Computed values

[r2SCAN meta-GGA] InAuPd2Sc4 in R-3m: interband ε2 (0.5 eV) = 83, interband ε2 (0.75 eV) = 45, interband ε2 (1 eV) = 18, interband ε2 (1.25 eV) = 10, interband ε2 (1.5 eV) = 7.8, interband ε2 (2 eV) = 8.4
[r2SCAN meta-GGA] In3Rh5 in Cmmm: interband ε2 (3 eV) = 13, interband ε2 (5 eV) = 7.5
[r2SCAN meta-GGA] InAg2Mg8 in Imm2: interband ε2 (3 eV) = 5.9, interband ε2 (5 eV) = 1.2
[r2SCAN meta-GGA] Mg6Y2Ca in P6/mmm: interband ε2 (0.5 eV) = 84, interband ε2 (0.75 eV) = 57, interband ε2 (1 eV) = 32, interband ε2 (1.25 eV) = 16, interband ε2 (1.5 eV) = 12, interband ε2 (2 eV) = 12
[r2SCAN meta-GGA] Al2GaSr2 in C2/m: interband ε2 (3 eV) = 11, interband ε2 (5 eV) = 5.1
[r2SCAN meta-GGA] Ga4Ir3RuY2 in P-4m2: interband ε2 (3 eV) = 12, interband ε2 (5 eV) = 7.5
[r2SCAN meta-GGA] RhMg3Sc4 in P4/mmm: interband ε2 (3 eV) = 8.1, interband ε2 (5 eV) = 7.6
[r2SCAN meta-GGA] CrMnCoSi in F-43m: interband ε2 (0.5 eV) = 3.0, interband ε2 (0.75 eV) = 40, interband ε2 (1 eV) = 32, interband ε2 (1.25 eV) = 29, interband ε2 (1.5 eV) = 21, interband ε2 (2 eV) = 20
[r2SCAN meta-GGA] Ca3MgAu3 in Cmcm: interband ε2 (3 eV) = 4.0, interband ε2 (5 eV) = 4.3
[r2SCAN meta-GGA] Ru5Ti2GeB2 in P4/mbm: interband ε2 (3 eV) = 28, interband ε2 (5 eV) = 11
[r2SCAN meta-GGA] Sr2Cu3Ga5 in Ibam: interband ε2 (0.5 eV) = 84, interband ε2 (0.75 eV) = 34, interband ε2 (1 eV) = 32, interband ε2 (1.25 eV) = 26, interband ε2 (1.5 eV) = 22, interband ε2 (2 eV) = 16
[r2SCAN meta-GGA] La2NiIr2 in Immm: interband ε2 (3 eV) = 14, interband ε2 (5 eV) = 9.1
[r2SCAN meta-GGA] Ga2CuPt4Fe in P4/mmm: interband ε2 (0.5 eV) = 13, interband ε2 (0.75 eV) = 23, interband ε2 (1 eV) = 25, interband ε2 (1.25 eV) = 21, interband ε2 (1.5 eV) = 19, interband ε2 (2 eV) = 16
[r2SCAN meta-GGA] Pd2IrRu in R3m: interband ε2 (3 eV) = 19, interband ε2 (5 eV) = 5.6
[r2SCAN meta-GGA] CuAu8Si2 in Immm: interband ε2 (0.5 eV) = 77, interband ε2 (0.75 eV) = 49, interband ε2 (1 eV) = 49, interband ε2 (1.25 eV) = 36, interband ε2 (1.5 eV) = 25, interband ε2 (2 eV) = 19
[r2SCAN meta-GGA] AuHfSi in Cmcm: interband ε2 (0.5 eV) = 48, interband ε2 (0.75 eV) = 31, interband ε2 (1 eV) = 22, interband ε2 (1.25 eV) = 19, interband ε2 (1.5 eV) = 19, interband ε2 (2 eV) = 23
[r2SCAN meta-GGA] In2ZnPdRh2Zr3 in Amm2: interband ε2 (3 eV) = 15, interband ε2 (5 eV) = 9.8
[r2SCAN meta-GGA] AlPd4Ge in Pmc21: interband ε2 (0.5 eV) = 72, interband ε2 (0.75 eV) = 46, interband ε2 (1 eV) = 36, interband ε2 (1.25 eV) = 33, interband ε2 (1.5 eV) = 27, interband ε2 (2 eV) = 20
[r2SCAN meta-GGA] Zr5Sc in P-62m: interband ε2 (0.5 eV) = 53, interband ε2 (0.75 eV) = 64, interband ε2 (1 eV) = 46, interband ε2 (1.25 eV) = 34, interband ε2 (1.5 eV) = 34, interband ε2 (2 eV) = 27
[r2SCAN+rVV10] SnHgCu2Te2S2 in Fmm2: interband ε2 (3 eV) = 6.6, interband ε2 (5 eV) = 8.8
[r2SCAN meta-GGA] Hf2ZrPd4Si4 in Immm: interband ε2 (3 eV) = 15, interband ε2 (5 eV) = 9.0
[r2SCAN meta-GGA] PdMo4Nb5 in P4/mmm: interband ε2 (3 eV) = 20, interband ε2 (5 eV) = 18
[r2SCAN meta-GGA] GaCuYCa in F-43m: interband ε2 (3 eV) = 14, interband ε2 (5 eV) = 5.7
[r2SCAN meta-GGA] Ni2ZnGa in P4/mmm: interband ε2 (3 eV) = 5.8, interband ε2 (5 eV) = 8.7